Computed values

Formula, Symmetry, Method, Result
CdHgS2, P-4m2, PET-MAD-S 1.6 (machine-learned potential), cell volume V (4 atoms) 103.1 Å³
CGeSi2, P63mc, GGA-PBE, cell volume V (8 atoms) 125.0 Å³
YRhTiO5, Pbam, r²SCAN, cell volume V (32 atoms) 372.2 Å³
Al2Ga2Lu3O12Sc, R3, GGA-PBE, cell volume V (hexagonal axes) 657.3 Å³; number of atoms in the cell 60
InNiRuZr, F-43m, optB88-vdW, cell volume V (Z = 4) 264.5 Å³; volume per atom 16.53 Å³
Si8GeC7, Pm, PET-MAD-S 1.6 (machine-learned potential), cell volume V (Z = 1) 189.4 Å³
Ag3Cu, P63/mmc, PET-OMAD-S (machine-learned potential), cell volume V (Z = 2) 122.9 Å³
CaP4Pt2, I4/mmm, GGA-PBEsol, cell volume V 260.2 Å³; number of atoms in the cell 14
B3AlN4, Cm, GFN1-xTB (tight binding), cell volume V (Z = 2) 120.4 Å³
ilmenite-type O3SnZn, R-3, PET-OMat-S (machine-learned potential), cell volume V (hexagonal axes) 357.7 Å³; number of atoms in the cell 30; volume per atom 11.92 Å³
Hf3Si2, P4/mbm, PET-OMat-S (machine-learned potential), cell volume V 181.0 Å³; number of atoms in the cell 10
normal spinel Ga2MgO4, -, GFN1-xTB (tight binding), cell volume V 617.6 Å³; number of formula units Z 8